Calculated properties

DFT-PBEsol predicts that Nb2GaC MAX phase (+2.4% strain applied along the [11-20] axis) has a volume per atom of 14.3 Å³ per atom.